Calculated properties

* CsAs3O8 [C2/c]: r2SCAN + spin-orbit coupling SOC-induced valence-band spin splitting 0.00 meV, k-linear spin-splitting coefficient of the valence band 0.00 eV Å, CB spin splitting 0.00 meV, k-linear conduction-band spin-splitting coefficient 0.00 eV Å
* ordered NbReS3.5Te0.5 [Pm]: HISS calculated Eg (direct) 1.683 eV, harmonic average of the effective mass of holes over crystal directions 2.883 m_0